Computed values

Formula & Space group & Case & Functional & Remark & Result \\
\hline
orthorhombic DyHf$_4$O$_2$N$_4$ & No. 63 & - & r2SCAN & - & bulk modulus 211 GPa \\
tetragonal PbVO$_3$ & - & - & r2SCAN+U and HSE06 & signs depend on the cell's orientation & piezoelectric stress coefficient (e15) 0.89 C/m²; piezoelectric stress coefficient (e31) 1.25 C/m²; piezoelectric stress coefficient (e33) 1.67 C/m² \\
rhombohedral Sr$_6$YRh(BO$_3$)$_6$ & No. 148 & point defect Li$_{\mathrm{Sr}}$ & HSE06 & further charges may be stable & transition level above valence band (0/-1) 1.04 eV; transition level below conduction band (0/-1) 3.35 eV \\
cubic Mg$_3$Si$_6$P$_8$ & No. 212 & point defect H$_{\mathrm{i}}$ & HSE06 & - & transition level above valence band (+1/-1) 1.85 eV; transition level below conduction band (+1/-1) 0.84 eV \\
monoclinic K$_3$Sr$_2$PaTe$_6$ & No. 12 & - & r2SCAN+rVV10 & - & energy above hull 0.0 meV/atom; cohesive energy 3.90 eV/atom; density 4.71 g/cm³; formation energy with spin-orbit coupling -1.527 eV/atom \\
Li2Tl2SeS3 & C2 & - & r2SCAN & - & electron density of states mass 0.28 m_e; effective density of conduction states at 300 K 3.8e+18 per cm³; distance to the next conduction band 1.29 eV; hole mass 0.88 m_e; hole density of states mass 1.2 m_e; effective density of valence states at 300 K 3.3e+19 per cm³ \\
monoclinic HfMoSn$_2$Se$_8$ & No. 12 & - & r2SCAN+rVV10 & - & formation energy -0.67 eV per atom \\
triclinic La$_4$MgTi$_3$O$_{12}$ & No. 2 & - & r2SCAN+U & - & other spins edge below the valence band top 3.09 eV; other spins edge above the conduction band bottom 0.10 eV \\
Cs2InBiI6 & R-3 & (10-10) surface, 10.2 Å film & r2SCAN & - & surface electron affinity 4.04 eV \\
monoclinic NaNiMnTe$_3$ & No. 11 & - & r2SCAN & - & mean Bader charge (Na) 0.86 e; mean Bader charge (Ni) 0.12 e; mean Bader charge (Mn) 0.95 e; mean Bader charge (Te) -0.64 e \\
monoclinic lanthanum oxyorthosilicate & No. 15 & +1.5% isotropic strain within the (001) plane & r2SCAN & - & volume 16.6 Å³ per atom \\
trigonal MgGeTeO$_6$ & No. 149 & - & r2SCAN & - & volume 10.8 Å³ per atom \\
Si2CN4 & Aea2 & - & PET-MAD-S 1.6 (machine-learned potential) & - & lowest optical phonon at the zone centre (negative if imaginary) 102.7 cm⁻¹ \\
AlVO4 & Cmm2 & - & r2SCAN+U, an upper bound & - & depth of the polar well 45.6 meV per atom; barrier to reversing the polarisation 45.6 meV per atom \\
alpha-arsenic triselenide & - & point defect As$_{\mathrm{Se}}$, 4e (0.13, 0.62, 0.6) & r2SCAN+rVV10 with HSE06 band edges & further charges may be stable & unpaired electrons (charge +1) 0.00; unpaired electrons (charge 0) 1; unpaired electrons (charge -1) 0.00 \\
Sr4Hf3TiO12 & P-1 & - & r2SCAN & - & elastic constant (C45) 0.2 GPa; elastic constant (C46) -1.5 GPa; elastic constant (C56) -0.1 GPa \\